La2RuAl (space group No. 185) | r2SCAN | E_form -0.44 eV atom⁻¹
YFeSi2 (space group P21/m) | r2SCAN | elastic stiffness constant C44 82.1 GPa | elastic stiffness constant C55 66.8 GPa | elastic stiffness constant C66 89.1 GPa | elastic stiffness constant C15 -8.8 GPa | elastic stiffness constant C25 19.3 GPa | elastic stiffness constant C35 -24.3 GPa
BaSrCa2Sb2O (space group No. 107) | r2SCAN+rVV10 and r2SCAN | position of the strongest Raman peak 118 cm-1 | area % of the strongest Raman peak 33 | absolute Raman efficiency of the dominant peak 430 ×10⁻⁹ per cm per sr | total Raman efficiency S_tot 1300 ×10⁻⁹ per cm per sr | average electronic dielectric constant 7.68
Zr2CoP (space group No. 11), (100) surface, P termination above Zr | r2SCAN | surface formation energy 1.75 J/m2
In2Si2O7 (space group No. 12), rhodium replacing indium, 1 of 8 replaced | r2SCAN+D3(BJ)-ATM | substitutional energy 3.52 eV
SrMgPd2Si2 (space group No. 164) | r2SCAN (remark: metallic, and in good metals electrons carry most of the heat) | Pugh's ratio B/G 1.97 | longitudinal sound velocity 5.05 km s⁻¹ | transverse sound velocity 2.78 km s⁻¹ | Debye velocity 3.09 km s⁻¹ | Θ_D 343 K | lower limit of lattice thermal conductivity 0.82 W/m-K
La2RhGa7 (space group No. 115) | r2SCAN | ρλ figure of merit along the worst transport axis 39.5 ×10⁻¹⁶ Ω m²
TaNiPdPt (space group No. 119) | r2SCAN | unscreened free-carrier plasma energy ħω_p 4.24 eV | minimum unscreened plasma energy over polarizations 4.07 eV | lowest plasmon energy ħω_pl 20.81 eV | interband absorption edge 0.47 eV | opaque-surface solar absorptance α_sol 46 % | T_vis of a 10 nm film 13 %
KAl(BH4)4 (space group No. 70) | r2SCAN | modulus of rigidity 4.5 GPa | Young's modulus (Y) 11.6 GPa | Poisson ratio 0.31 | density 0.96 g/cm^3 | K 9.9 GPa | universal anisotropy index A^U 3.6
MnAl6Si2 (space group No. 189) | r2SCAN (remark: With all its spins parallel, the crystal lies 14 meV per spin above this order in r2SCAN, which is far more than in the model. So its spins don't follow the model, and none of these values can be relied on) | paramagnetic Curie temperature θ_p 450 K
CoSb2O6 (space group P-31m) | r2SCAN+U | u_rms,∥c(Co, 298 K) 0.081 Å | rms vibrational amplitude of cobalt in a direction perpendicular to c at 298 K 0.074 Å | u_rms,∥c(Sb, 298 K) 0.068 Å | rms vibrational amplitude of antimony in a direction perpendicular to c at 298 K 0.054 Å | u_rms,∥c(O, 298 K) 0.077 Å | rms vibrational amplitude of oxygen in a direction perpendicular to c at 298 K 0.073 Å
Pt (space group I4/mmm) | r2SCAN | interband part of Im ε(ω) at a photon energy of 3 eV 12 | interband part of Im ε(ω) at a photon energy of 5 eV 4.9
NdRu2B2 (space group Fddd) | linear response in r2SCAN | dimensionless e-ph coupling constant 0.48
Cu3Ga3SiSe8 (space group No. 81) | r2SCAN | a-axis lattice thermal conductivity at 300 K (r2SCAN, phonon BTE) 5.75 W/m-K | phonon thermal conductivity along b at 300 K from r²SCAN Boltzmann transport calculations 5.75 W/m-K | κ_ph ∥ c (300 K, BTE, r2SCAN) 6.50 W/m-K | phonon mean-free-path at a normalised accumulated thermal conductivity of 0.5 at 300 K (Peierls–Boltzmann equation, r²SCAN) 196.4 nm | average lattice thermal conductivity κ_L at 300 K without isotope scattering (Boltzmann transport equation, r2SCAN) 6.06 W/m-K | r2SCAN BTE 4ph share of heat-carrying phonon scattering at T = 300 K 9.6 %
Al3Ru on amorphous ZrO2 | r2SCAN with HSE06 band edges (remark: a learned potential made the glass; doubtful) | Schottky barrier Φ_p 4.282 eV
Pt3In7 (space group No. 229), In(3d) photoemission peak, reference: indium, in space group 139 | r2SCAN | electron binding energy with the Fermi level taken as zero 443.85 eV | core-level shift -0.05 eV | initial-state shift -0.13 eV | relaxation contribution to the binding energy shift 0.08 eV
CdHgZnSe3 (space group No. 156) | PBEsol | min. optical phonon freq. at Γ (imag. as negative) 23.34 cm-1
Li3MnV(PO4)2F2 (space group No. 2) | r2SCAN+U | average electron effective mass 5.20 m_0
Mg3Si6P8 (space group No. 212), sulfur replacing phosphorus, crystallographic site 24e, x/a = 0.11, y/b = 0.14, z/c = 0.38 | DD-RSH-CAM | (+/-) thermodynamic transition level above the valence band edge 2.13 eV | (+/-) thermodynamic transition level below the conduction band edge 0.71 eV
RbReCl6 (space group No. 148) | r2SCAN+rVV10 | N(E_F) with SOC 0.32 per eV per atom
La2Ni3CuAs4 (space group P-4m2) | r2SCAN | DOS(E_F) 0.33 per eV per atom
MnP-type PtGe | PET-OMAD-S (machine-learned potential) | highest zone-center phonon frequency of the computed cell 248.7 cm-1
GeP2Se6 (space group No. 146) | r2SCAN and r2SCAN+rVV10 | high-frequency dielectric constant 9.81 | ionic permittivity 4.71 | optical index n 3.13 | refractive index anisotropy (Δn) 0.721 | reflectance in the transparent region below the gap 0.266 | electronic polarizability 39.7 Å³ per formula unit
W4O10(PO4) (space group No. 19) | r2SCAN+U | magnetic moment 0.05 μ_B/atom
Ir8Zn (space group I4/mmm) | r2SCAN | smallest iridium–iridium separation d_min 2.65 Å | nearest-neighbour Ir–Zn distance 2.71 Å
ZnInGaSe2S2 (space group P1) | r2SCAN (remark: signs depend on the cell's orientation) | electronic EO coefficient r41^el -2.72 pm/V | electronic EO coefficient r52^el -2.76 pm/V | electronic EO coefficient r63^el -2.79 pm/V | electronic EO coefficient r43^el -0.30 pm/V | electronic EO coefficient r11^el -0.23 pm/V | electronic EO coefficient r53^el -0.20 pm/V
FrNi(CO3)2 (space group No. 148) | r2SCAN+U | μ_0M 0.081 T | degree of spin polarisation at the Fermi energy 100 %
Cs4HTeI (space group I4mm) | r2SCAN+rVV10 | formation energy relative to the convex hull 36 meV atom⁻¹ | cohesion energy 2.47 eV atom⁻¹ | density 4.07 g/cm^3 | formation energy with SOC -1.123 eV atom⁻¹
BaO3 (space group No. 41), (010) surface, 3.6 Å thick layer | r2SCAN | conduction band minimum below the vacuum level 1.28 eV
Dy2ZnS4 (space group No. 62), native dysprosium interstitial | r2SCAN with HSE06 band edges (remark: further charges may be stable) | FWHM at 300 K of the luminescence from hole capture by a centre of charge +2 0.35 eV
Sc4W2Si3C3 (space group No. 15) | r2SCAN | Sc 3d contribution to N(E_F) in states per eV per Sc atom 0.36 | W 5d contribution to N(E_F) in states per eV per W atom 0.54 | Si 3p contribution to N(E_F) in states per eV per Si atom 0.19 | C 2p contribution to N(E_F) in states per eV per C atom 0.071
KNa2P (space group No. 225), (331) surface | r2SCAN | surface formation energy 0.36 J/m2